First-principles data

Formula & Space group & Theory & Result \\
\hline
Mg$_2$Pd$_2$InGa & Pmc2$_1$, no. 26 & r²SCAN & field gradient Vzz (In) -4.14 ×10²¹ V/m²; field gradient's asymmetry (In) 0.42; quadrupole coupling size (In) 77.3 MHz; highest NQR line (In) 12.7 MHz; field gradient Vzz (Ga) 4.64 ×10²¹ V/m²; field gradient's asymmetry (Ga) 0.89 \\
CrSiS$_3$ & R$\bar{3}$, no. 148 & r²SCAN+rVV10 & field gradient Vzz (S) 8.68 ×10²¹ V/m²; field gradient's asymmetry (S) 0.45; quadrupole coupling size (S) 14.6 MHz; highest NQR line (S) 7.53 MHz \\
Ni$_2$InSeS$_2$ & Cc, no. 9 & r²SCAN & field gradient Vzz (In) 4.35 ×10²¹ V/m²; field gradient's asymmetry (In) 0.98; quadrupole coupling size (In) 81.2 MHz; highest NQR line (In) 12.4 MHz; field gradient Vzz (Se) 13.4 ×10²¹ V/m²; field gradient's asymmetry (Se) 0.37 \\
TiGeF6 & Fm-3m & r²SCAN+U & field gradient Vzz (Ti) 0.00 ×10²¹ V/m²; field gradient Vzz (Ge) 0.00 ×10²¹ V/m²; field gradient Vzz (F) 9.13 ×10²¹ V/m²; field gradient's asymmetry (F) 0.00 \\
Fr$_2$N$_2$Br & C2/m, no. 12 & r²SCAN+rVV10 & field gradient Vzz (Br) 1.26 ×10²¹ V/m²; field gradient's asymmetry (Br) 0.97; quadrupole coupling size (Br) 9.43 MHz; highest NQR line (Br) 5.40 MHz \\
SbAs$_2$ & C2/m, no. 12 & r²SCAN+rVV10 & field gradient Vzz (Sb) 7.95 ×10²¹ V/m²; field gradient's asymmetry (Sb) 0.30; quadrupole coupling size (Sb) 104 MHz; highest NQR line (Sb) 30.8 MHz \\
TaMoSe$_4$ & P$\bar{6}$m2, no. 187 & r²SCAN+rVV10 & field gradient Vzz (Ta) -17.2 ×10²¹ V/m²; field gradient's asymmetry (Ta) 0.00; quadrupole coupling size (Ta) 1321 MHz; highest NQR line (Ta) 283 MHz; field gradient Vzz (Mo) -8.08 ×10²¹ V/m²; field gradient's asymmetry (Mo) 0.00 \\
Zn$_2$FeWO$_6$ & P2$_1$/c, no. 14 & r²SCAN+U & field gradient Vzz (W) 21.8 ×10²¹ V/m²; field gradient's asymmetry (W) 0.83 \\
Rh$_2$PdSb & P4/mmm, no. 123 & r²SCAN & field gradient Vzz (Sb) -4.22 ×10²¹ V/m²; field gradient's asymmetry (Sb) 0.00; quadrupole coupling size (Sb) 55.4 MHz; highest NQR line (Sb) 16.6 MHz \\
Mg$_2$Fe$_3$Sb & R$\bar{3}$m, no. 166 & r²SCAN & field gradient Vzz (Sb) -13.0 ×10²¹ V/m²; field gradient's asymmetry (Sb) 0.00; quadrupole coupling size (Sb) 171 MHz; highest NQR line (Sb) 51.4 MHz \\
Na$_2$ScInBr$_6$ & R3, no. 146 & r²SCAN+rVV10 & field gradient Vzz (Sc) -0.062 ×10²¹ V/m²; field gradient's asymmetry (Sc) 0.00; quadrupole coupling size (Sc) 0.328 MHz; highest NQR line (Sc) 0.070 MHz; field gradient Vzz (In) 1.48 ×10²¹ V/m²; field gradient's asymmetry (In) 0.00 \\
Ra$_2$EuTeO$_6$ & Fm$\bar{3}$m, no. 225 & r²SCAN & field gradient Vzz (Ra) 0.00 ×10²¹ V/m²; field gradient Vzz (Eu) 0.00 ×10²¹ V/m²; field gradient Vzz (Te) 0.00 ×10²¹ V/m²; field gradient Vzz (O) 9.42 ×10²¹ V/m²; field gradient's asymmetry (O) 0.00; quadrupole coupling size (O) 5.83 MHz \\
CaAlSiO4(OH) & P212121 & r²SCAN & field gradient Vzz (Si) -2.06 ×10²¹ V/m²; field gradient's asymmetry (Si) 0.99 \\
C$_{20}$H$_{13}$NO$_2$ & P2$_1$, no. 4 & r²SCAN+rVV10 & field gradient Vzz (N) -7.77 ×10²¹ V/m²; field gradient's asymmetry (N) 0.24; quadrupole coupling size (N) 3.84 MHz; highest NQR line (N) 3.11 MHz \\
La6RhAg5 & Cmmm & r²SCAN & field gradient Vzz (Rh) 2.78 ×10²¹ V/m²; field gradient's asymmetry (Rh) 0.61 \\
SrIr$_6$SiSb$_3$ & P$\bar{6}$m2, no. 187 & r²SCAN & field gradient Vzz (Sr) -1.79 ×10²¹ V/m²; field gradient's asymmetry (Sr) 0.00; quadrupole coupling size (Sr) 13.2 MHz; highest NQR line (Sr) 2.20 MHz; field gradient Vzz (Si) 0.63 ×10²¹ V/m²; field gradient's asymmetry (Si) 0.00 \\
Ba3InN & P-1 & r²SCAN+rVV10 & field gradient Vzz (In) 8.43 ×10²¹ V/m²; field gradient's asymmetry (In) 0.66; quadrupole coupling size (In) 157 MHz; highest NQR line (In) 25.3 MHz; field gradient Vzz (N) 0.58 ×10²¹ V/m²; field gradient's asymmetry (N) 0.46 \\
C$_{12}$H$_2$F$_8$N$_2$ & P2$_1$/c, no. 14 & r²SCAN+rVV10 & field gradient Vzz (H) 2.87 ×10²¹ V/m²; field gradient's asymmetry (H) 0.06; quadrupole coupling size (H) 0.198 MHz; highest NQR line (H) 0.152 MHz; field gradient Vzz (N) -11.2 ×10²¹ V/m²; field gradient's asymmetry (N) 0.19 \\
Mn$_4$InC$_2$As & P$\bar{6}$m2, no. 187 & r²SCAN & field gradient Vzz (In) -14.1 ×10²¹ V/m²; field gradient's asymmetry (In) 0.00; quadrupole coupling size (In) 262 MHz; highest NQR line (In) 43.7 MHz; field gradient Vzz (C) 0.53 ×10²¹ V/m²; field gradient's asymmetry (C) 0.00 \\
Ba7MnFe6F34 & C2/m & r²SCAN+U & field gradient Vzz (Mn) -6.59 ×10²¹ V/m²; field gradient's asymmetry (Mn) 0.20; quadrupole coupling size (Mn) 52.6 MHz; highest NQR line (Mn) 15.7 MHz \\
CsLiNp2Te4 & Cmcm & r²SCAN+rVV10 & field gradient Vzz (Cs) -2.25 ×10²¹ V/m²; field gradient's asymmetry (Cs) 0.70; quadrupole coupling size (Cs) 0.186 MHz; highest NQR line (Cs) 0.038 MHz; field gradient Vzz (Li) -0.051 ×10²¹ V/m²; field gradient's asymmetry (Li) 0.18 \\
LiPt$_2$CdH & P4/mmm, no. 123 & r²SCAN & field gradient Vzz (H) 0.01 ×10²¹ V/m² \\
Mo$_8$Ga$_{40}$C & R$\bar{3}$, no. 148 & r²SCAN & field gradient Vzz (C) 3.75 ×10²¹ V/m²; field gradient's asymmetry (C) 0.00 \\
Y2InGe2 & Cmmm & r²SCAN & field gradient Vzz (Ge) -11.7 ×10²¹ V/m²; field gradient's asymmetry (Ge) 0.70; quadrupole coupling size (Ge) 55.4 MHz; highest NQR line (Ge) 8.86 MHz \\
Ag$_2$Au$_5$Zn$_2$In & P4/mbm, no. 127 & r²SCAN & field gradient Vzz (Ag) 4.29 ×10²¹ V/m²; field gradient's asymmetry (Ag) 0.78; field gradient Vzz (Zn) 3.94 ×10²¹ V/m²; field gradient's asymmetry (Zn) 0.68; quadrupole coupling size (Zn) 11.6 MHz; highest NQR line (Zn) 3.24 MHz \\
NaPbMoF6 & P-31c & r²SCAN+U & field gradient Vzz (Na) 0.45 ×10²¹ V/m²; field gradient's asymmetry (Na) 0.00; quadrupole coupling size (Na) 1.13 MHz; highest NQR line (Na) 0.565 MHz; field gradient Vzz (Pb) -0.90 ×10²¹ V/m²; field gradient's asymmetry (Pb) 0.00 \\
CsMgAsO$_4$ & R$\bar{3}$, no. 148 & r²SCAN & field gradient Vzz (Cs) 0.141 ×10²¹ V/m²; field gradient's asymmetry (Cs) 0.00; quadrupole coupling size (Cs) 0.012 MHz; highest NQR line (Cs) 0.003 MHz; field gradient Vzz (Mg) 0.063 ×10²¹ V/m²; field gradient's asymmetry (Mg) 0.00 \\
PbMgCdF6 & P-31c & r²SCAN & field gradient Vzz (Cd) 5.65 ×10²¹ V/m²; field gradient's asymmetry (Cd) 0.00; field gradient Vzz (F) -4.95 ×10²¹ V/m²; field gradient's asymmetry (F) 0.46 \\
K$_3$V$_2$MoO$_8$ & P$\bar{3}$m1, no. 164 & r²SCAN+U & field gradient Vzz (V) -3.38 ×10²¹ V/m²; field gradient's asymmetry (V) 0.06; quadrupole coupling size (V) 4.25 MHz; highest NQR line (V) 0.911 MHz; field gradient Vzz (Mo) -1.28 ×10²¹ V/m²; field gradient's asymmetry (Mo) 0.30 \\
NaReF$_8$ & P4/nmm, no. 129 & r²SCAN & field gradient Vzz (Na) 0.29 ×10²¹ V/m²; field gradient's asymmetry (Na) 0.00; quadrupole coupling size (Na) 0.725 MHz; highest NQR line (Na) 0.363 MHz; field gradient Vzz (Re) 22.6 ×10²¹ V/m²; field gradient's asymmetry (Re) 0.00 \\
PbMnBr$_6$ & P$\bar{3}$1m, no. 162 & r²SCAN+U+rVV10 & field gradient Vzz (Br) 38.0 ×10²¹ V/m²; field gradient's asymmetry (Br) 0.55; quadrupole coupling size (Br) 284 MHz; highest NQR line (Br) 149 MHz \\
TlCaZrF$_7$ & Cmcm, no. 63 & r²SCAN & field gradient Vzz (Zr) -2.59 ×10²¹ V/m²; field gradient's asymmetry (Zr) 0.15; quadrupole coupling size (Zr) 11.0 MHz; highest NQR line (Zr) 3.29 MHz \\